r²SCAN gives BaMg2Au4Al (R-3m) a CIE L* of 84, a color coordinate a* of 2, a b* coordinate in CIELAB colour space of -5 and a metric chroma C*_ab of 5.
PET-OMat-S (machine-learned potential) predicts that Cd7S2Se2Te3 (C2/m) (remark: without LO-TO splitting) has an ω_max(Γ) of 194 cm-1.
r²SCAN gives YbGa2 (P6_3/mmc) a shear modulus G of 50.6 GPa, a tensile modulus of 120 GPa, a ν of 0.19, a calculated density of 8.61 g/cm³, a hydrostatic bulk modulus of 62.7 GPa and a universal elastic anisotropy index of 0.58.
r2SCAN+rVV10 predicts that SnSe(100) (Pnma) on cubic ZnSe(110) has an ideal work of separation (W_sep) of 0.26 J m-2, a shortest distance across the interface of 3.27 Å and an interface dipole barrier of -0.07 eV.
r²SCAN predicts that the Hf3Pd4P3 (101) surface (Pnma) (P-terminated, with Pd and Hf beneath) has a work function of 4.29 eV.
r²SCAN gives Y6Cu11O24 (P-1) a B_0 of 156 GPa.
r²SCAN gives Nb2Pd4Au3 (C2/m) a per-atom electron population of the occupied Nb(4d) states of 4.1, an occupied Nb 4d band centre relative to E_F of -2.99 eV, a per-atom electron population of the occupied Pd(4d) states of 9.2, an occupied Pd 4d band centre relative to E_F of -3.39 eV, a per-atom electron population of the occupied Au(5d) states of 9.6 and an occupied Au 5d band centre relative to E_F of -5.16 eV.
r²SCAN predicts that Ba2Zn4Ge3Si (P-4m2) has a Drude plasma frequency of 4.75 eV, an RMS Fermi velocity of 8.61 ×10⁵ m/s, a resistivity–mean free path product (ρλ) of 21.1 ×10⁻¹⁶ Ω m², a minimum plasma frequency of 2.00 eV, a maximum plasma frequency of 5.64 eV and a ρλ along the most favorable axis of 15.6 ×10⁻¹⁶ Ω m².
r²SCAN gives Li8SiO6 (P63cm) a ΔH_f of -2.33 eV/atom.
r²SCAN predicts that the 119Sn Mössbauer spectrum of LaScSn6 (P4/mmm) has a mean isomer shift δ with respect to CaSnO3 or SnO2 of 2.49 mm/s.
r²SCAN predicts that YRh4CuGa2 (P4/mmm) has a spectral reflectance R(λ) at 450 nm of 49 %, a spectral reflectance R(λ) at 550 nm of 55 %, a spectral reflectance R(λ) at 633 nm of 52 % and a spectral reflectance R(λ) at 650 nm of 52 %.
PET-OMat-S (machine-learned potential) predicts that Ga4P2AsSb (P3m1) has a min. optical phonon freq. at Γ (imag. as negative) of 39.57 cm-1.
r²SCAN gives CaV2O6 (C2/m) a d_NN(V–O) of 1.62 Å and a d_NN(Ca–O) of 2.33 Å.
SevenNet-l3i5 (machine-learned potential) gives Nb3WO8 (Pm-3m) (+0.8% uniaxial strain along [111]) an elastic strain energy of 0.186 meV per atom and a tension-positive uniaxial stress of 0.702 GPa.
r2SCAN+rVV10 with HSE06 band edges gives a hexagonal La(0001) contact to monoclinic Lu2SiO5(10-1) (remark: this method failed a lab check: a barrier's change between two metals on one substrate) a Schottky barrier Φ_n of 1.48 eV and a Schottky barrier Φ_p of 5.04 eV.
HSE06 predicts that K2UTaO6 (Fm-3m) has a theoretical direct gap E_g^dir of 3.79 eV.
r²SCAN predicts that Ba3YAl8 (R3m) has an atomic volume of 24.1 Å3/atom.
r²SCAN predicts that Ho2ZrS5 (Pnma) (remark: 4f levels left out) has a convex hull distance ΔE_hull of 0.0 meV per atom and a calculated density of 5.99 g/cm³.
r²SCAN gives Ce3Ir2B2N3 (I4/mmm) a net spin moment of 0.25 μB per atom.
r²SCAN predicts that Li8Ta2O9 (P-1) has an electron mass parallel to the a-axis of 0.57 m0, an electron effective mass at 7° from the normal to the ab plane of 2.5 m0 and a conduction-band effective mass 8° off the ac-plane normal of 33 m0.
r2SCAN+rVV10 shifted to the HSE06 gap gives C16H8Br2F4N2 (P-1) a refractive index n at 12° from [100] (λ = 589 nm) of 1.51, a principal refractive index at 589 nm (axis inclined 34° to c) of 1.98 and a refractive index at 589 nm in a direction 60° from the b axis of 2.06.
r2SCAN+U shifted to the HSE06 gap predicts that HgCoPu2O8 (Cmmm) has a static refractive index n(0) of 2.58, an ε_∞ of 6.64, an optical birefringence (λ → ∞) of 0.572, a Δn(589 nm) of 0.055, an optical absorption edge at 1 μm⁻¹ (direct transitions only) of 1.99 eV and a theoretical optical absorption onset relative to E_g of 0.08 eV.
r2SCAN+rVV10 with HSE06 band edges predicts that Bi(0001) bonded to thortveitite-structured Y2Si2O7(110) has a Schottky barrier Φ_n of 3.11 eV.
the study of a defect (r2SCAN+rVV10, against HSE06's band edges) gives interstitial H in Be5Sb2Te4 (Pnma) a mid-gap defect formation energy in the most favourable chemical-potential limit of 1.75 eV.